| Crystal | Space group | System | Method | Remark | Result |
|---|---|---|---|---|---|
| Bi3Hf4 | I-43d, cubic | - | DFT (r2SCAN) | - | D(E_F) with spin-orbit interaction 0.73 per eV per atom |
| bayerite aluminum hydroxide | P2_1/c, monoclinic | - | r²SCAN+rVV10 | - | shear modulus 27 GPa; elastic modulus 71 GPa |
| melt-quenched amorphous O0.6Al0.4 | - | substitutional Te impurity at the Al site, mean over sites | hybrid DFT (HSE06) | this method missed its lab check; a learned potential made the glass; often inside a band | vertical CTL (+2 → +3) vs. VBM -1.10 eV; unrelaxed charge transition level, energy below E_CBM, +2 → +3 in the +2 geometry 6.56 eV; vertical CTL (+1 → 0) vs. VBM 5.67 eV; unrelaxed charge transition level, energy below E_CBM, +1 → 0 in the +1 geometry -0.21 eV |
| Al2Ti6P | P-62m, hexagonal | - | PET-OMat-S (machine-learned potential) | - | bulk elastic modulus 120 GPa |
| 6H hexagonal perovskite rubidium magnesium chloride | - | - | hybrid DFT (HSE06) | - | theoretical band gap 6.32 eV |
| SnAg2Te3 | Cmc2_1, orthorhombic | - | hybrid DFT (HSE06) | - | theoretical smallest direct gap 0.62 eV |
| Al5Co6Ti | Cmmm, orthorhombic | - | hybrid DFT (HSE06) | - | theoretical band gap 0.00 eV |
| Sr2CaWO6 | I4/m | holes | HSE06 with spin–orbit coupling | - | absolute Seebeck coefficient S(T = 600 K) at doping level N = 1e+18 cm⁻³ 864 μV K⁻¹; absolute Seebeck coefficient S(T = 600 K) at doping level N = 1e+19 cm⁻³ 666 μV K⁻¹; absolute Seebeck coefficient S(T = 600 K) at doping level N = 1e+20 cm⁻³ 467 μV K⁻¹; absolute Seebeck coefficient S(T = 600 K) at doping level N = 1e+21 cm⁻³ 269 μV K⁻¹ |
| CrCu2Br6 | R-3, rhombohedral | - | rVV10 | - | volumetric mass density 4.942 g/cc; mean nearest-neighbor separation 2.566 angstrom; unit-cell parameter a 6.504 angstrom; lattice constant c 18.12 angstrom; mean bond length between the Cr site and its 6 nearest neighbours 2.540 angstrom |
| a-W64Y36 | - | - | DFT (r2SCAN) | a learned potential made the glass; the alloy has partly unmixed; this method failed its lab check | total thermal conductivity at 100 K 1.68 W/mK; total thermal conductivity at 150 K 2.39 W/mK; total thermal conductivity at 200 K 3.08 W/mK; total thermal conductivity at 250 K 3.77 W/mK; total thermal conductivity at 400 K 5.84 W/mK; total thermal conductivity at 500 K 7.24 W/mK |
| RhSn2 | Fm-3m | - | vdW-DF2 | - | lowest optical phonon frequency at Γ (imaginary shown as negative) 110.0 cm^-1 |
| copper(II) sulfide (CuS) | P6_3/mmc, hexagonal | - | rSCAN | - | electronic density of states near the Fermi level (within about 0.2 eV) 0.729 states/eV per atom; ⟨v_F⟩ 4.476 10⁵ m/s |
| OsCuYb2O6 | C2/m, monoclinic | - | r²SCAN+U | - | number of electrons in occupied 5d states per Yb atom 1.0; occupied Yb 5d band center relative to the Fermi level -5.37 eV; number of electrons in occupied 4f states per Yb atom 13.4; occupied Yb 4f band center relative to the Fermi level -1.22 eV; number of electrons in occupied 3d states per Cu atom 9.3; occupied Cu 3d band center relative to the Fermi level -4.67 eV |
| Au3SnP7 | P21/m | - | r²SCAN with spin–orbit coupling | The undoped crystal's own electrons and holes change the coefficient by 10 μV/K or more up to 10¹⁹ per cm³ at 300 K, up to 10²⁰ at 600 K and up to 10²⁰ at 900 K, and the second set's often at heavier doping and lower temperature too. Those values, of which some even have their sign reversed, hang on the gap, and on giving electrons and holes the same relaxation time. r2SCAN usually makes a gap too narrow. HSE06 gives these bands a gap of 0.47 eV | thermopower S at 300 K (undoped, direction of third-highest electrical conductivity) 287 μV K⁻¹; thermopower S at 600 K (undoped, direction of third-highest electrical conductivity) 175 μV K⁻¹; thermopower S at 900 K (undoped, direction of third-highest electrical conductivity) 111 μV K⁻¹ |
| amorphous Al46Zr30Si15Hf9 oxide | - | - | r²SCAN+rVV10 | a learned potential made the glass | κ_min (Cahill-Pohl, 300 K) 1.2 W/mK; high-temperature k_min from the Cahill model 1.4 W/mK; longitudinal sound velocity 6.24 km/s; S-wave velocity 3.39 km/s |
| AlPdSc2(103) | P4/mmm, tetragonal | - | DFT (r2SCAN) | - | surface energy σ 1.46 J m⁻² |